Calculated properties

Co1 Na4 O6 Te1 (space group P2/c)
functional: r2SCAN+U
average QTAIM charge of Na: 0.87 e
average QTAIM charge of Co: 1.36 e
average QTAIM charge of Te: 3.32 e
average QTAIM charge of O: -1.36 e